1. Cr2GeVS6 in R3: hybrid DFT (HSE06) theoretical band gap E<sub>g</sub> 1.0 eV
2. Sb4SiTe7 in P-3m1, holes: HSE06 + SOC S (900 K, doping 1e+19 cm⁻³) 146 uV/K, S (900 K, doping 1e+20 cm⁻³) 199 uV/K, S (900 K, doping 1e+21 cm⁻³) 62 uV/K
3. InGaSe2I2 in Cm, -0.75% biaxial strain in the (010) plane: HSE06+D3(BJ) V/N 31 Å³ per atom
4. Eu<sub>2</sub>RhPdGa<sub>4</sub> in Amm2, no. 38: DFT (r2SCAN) average Bader charge of Eu 1.30 e, average Bader charge of Rh -1.17 e, average Bader charge of Pd -1.09 e, average Bader charge of Ga -0.08 e
5. Sr<sub>2</sub>PaScAs<sub>4</sub> in P2/m, no. 10: r2SCAN + SOC spin-splitting energy ΔE (VB) 0.00 meV, linear-in-k valence-band spin-splitting parameter 0.00 eV Å, conduction-band spin splitting 0.00 meV, spin-splitting coefficient α for conduction electrons 0.00 eV Å
6. AuSn4InSb4 in P2, -1.5% uniaxial strain along [001], other dimensions held: hybrid DFT (HSE06) (remark: doubtful) electronic density of states near the Fermi level (within about 0.2 eV) 0.419 states/eV per atom
7. BaYCoMnO<sub>5</sub> in Cm, no. 8: r2SCAN+U C<sub>44</sub> 51.7 GPa, C<sub>55</sub> 56.9 GPa, C<sub>66</sub> 49.6 GPa, C<sub>15</sub> -1.5 GPa, C<sub>25</sub> 1.4 GPa, C<sub>35</sub> -0.1 GPa
8. Tl<sub>2</sub>SrInI<sub>6</sub> in R3, no. 146: r2SCAN+rVV10 hull distance 100 meV atom⁻¹, E<sub>coh</sub> 2.76 eV per atom, volumetric mass density 5.14 g cm⁻³, ΔE<sub>f</sub> with SOC -0.913 eV per atom
9. LaRu2P2 in I4/mmm: DFT (r2SCAN) ω<sub>p</sub> 4.37 eV, root-mean-square Fermi velocity 4.89 ×10⁵ m/s, λ × ρ<sub>0</sub> 13.7 ×10⁻¹⁶ Ω m², lowest plasma frequency ω<sub>p</sub> 3.91 eV, ω<sub>p</sub>,max 5.18 eV, figure of merit ρλ along the optimal transport axis 9.17 ×10⁻¹⁶ Ω m²
10. BiPt<sub>3</sub>O<sub>6</sub> in Cmmm, no. 65: DFT (r2SCAN) bulk modulus B<sub>0</sub> 207 GPa
11. Ca2InVO6 in P21/c: r2SCAN shifted to the HSE06 gap principal refractive index at 589 nm (axis inclined 16° to c) 2.42, refractive index n at 51° from [100] (λ = 589 nm) 2.45, RI at 589 nm (along b) 2.46
12. Ca3Ti2O7 in Cmc21, Ni on Ti's site: r2SCAN with HSE06 band edges zero-phonon line for electron capture in charge state 0 2.08 eV, lattice relaxation energy for electron capture by the 0 charge state 1.00 eV, average phonon energy for electron capture in charge state 0 79 meV, lower-bound Huang-Rhys factor for capture of an electron by the defect with charge 0 12.6, emission peak energy for radiative electron capture in charge state 0 1.09 eV
13. Ti3In2C2 in P-3m1: DFT (r2SCAN) G-modulus 70 GPa, Young's modulus of elasticity 179 GPa
14. Li2Co(SO4)2 in P21/c: r2SCAN+U rms displacement of Li along the a axis at 298 K 0.125 Å, r.m.s. amplitude of vibration of lithium parallel to the b axis at 298 K 0.109 Å, √⟨u_c²⟩ of Li at 298 K 0.120 Å, rms displacement of Co along the a axis at 298 K 0.088 Å, r.m.s. amplitude of vibration of cobalt parallel to the b axis at 298 K 0.081 Å, √⟨u_c²⟩ of Co at 298 K 0.091 Å
15. YSc<sub>2</sub>MgRh<sub>4</sub> in R-3m, no. 166: DFT (r2SCAN) 4d-projected local density of states at the Fermi level per eV per yttrium atom 0.29, 3d-projected local density of states at the Fermi level per eV per scandium atom 0.34, 4d-projected local density of states at the Fermi level per eV per rhodium atom 0.15
16. rhombohedral Ca<sub>2</sub>PI(10-11) on a tetragonal CuInS<sub>2</sub>(110) substrate: r2SCAN+rVV10 work of interfacial separation 0.640 J/m^2, shortest distance across the interface 2.56 Å, interface dipole potential -1.20 eV